Computed values

At the r2SCAN+rVV10 with HSE06 band edges level, the C2/c Ba2ZnO3(001)/C2/m alumina(100) heterojunction shows a barrier height for holes going from the film to the substrate of 0.857 eV and a barrier height for electrons going from the substrate to the film of -1.31 eV.